DFT results

1. Zn2InAl3O8 (zinc indium aluminum oxide) [Cm, no. 8]: MACE-MPA-0+D3(BJ) (machine-learned potential) conventional cell volume 297.1 Å³, number of formula units Z 2
2. cubic spinel cadmium indium oxide: LDA volume of the conventional unit cell (56 atoms) 766.5 Å³
3. Ca2Ni3B6 (calcium nickel boride) [Cmmm, no. 65]: r2SCAN unit cell volume (22 atoms) 230.6 Å³, volume per atom 10.48 Å³
4. Ta2WVC4 [Cmmm]: MACE-MPA-0 (machine-learned potential) volume of the unit cell 168.0 Å³, number of atoms in the cell 16
5. BaPdBi [P213]: PBEsol unit cell volume 373.6 Å³, number of formula units Z 4, volume per atom 31.13 Å³
6. iridarsenite (iridium diarsenide): r2SCAN cell volume V (12 atoms) 211.7 Å³
7. CoSbF6 [R-3]: r²SCAN+U unit-cell volume (hexagonal axes, 48 atoms) 696.0 Å³
8. Ta2V2WCr intermetallic [P4mm, no. 99]: PBEsol unit cell volume (Z = 1) 87.97 Å³